Calculated properties

At the r²SCAN+U level, KAmW4O12 (P4/mmm) shows a formation energy of -2.3 eV atom⁻¹. According to HSE06 hybrid DFT, Zr3Pt2Ni intermetallic (P2_1/m, #11) has a formation energy of -1.0 eV atom⁻¹. According to PBEsol+D3(BJ), Cl6CsGeTl (P312, #149) (remark: doubtful: it includes the strain energy of another functional's geometry) has a formation energy of -1.2 eV atom⁻¹. According to r2SCAN meta-GGA, Rb2HfO2(OH)2 (C2/m) has a formation energy of -2.2 eV atom⁻¹.